Compound  Space group  Theory  Result
orthorhombic KBa2NbO4(O2)  Pnma  r2SCAN meta-GGA  unit-cell volume (40 atoms) 762.4 Å³
NaErCl4  P2/c  DFT (PBE)  unit cell volume (12 atoms) 340.7 Å³
trigonal NaScCdF6  P3  BLYP  unit-cell volume 108.0 Å³; number of atoms in the cell 9
rhombohedral ScBi2FeO6  R3  DFT (PBEsol)  unit cell volume (hexagonal axes) 388.1 Å³; number of formula units Z 3; volume per atom 12.94 Å³
TaRh2Zn  I4/mmm  revTPSS  unit cell volume 114.3 Å³; number of formula units Z 2
tetragonal CaCuSnS2  P4/nmm  r2SCAN meta-GGA  unit cell volume 219.2 Å³; number of atoms in the cell 10; volume per atom 21.92 Å³
orthorhombic ZnHgPb8Se8Te2  Amm2  DFT (PBEsol)  cell volume V (40 atoms) 1126 Å³; volume per atom 28.15 Å³
hexagonal ThCo2H2  P6/mmm  MS2  conventional cell volume 54.15 Å³; number of atoms in the cell 5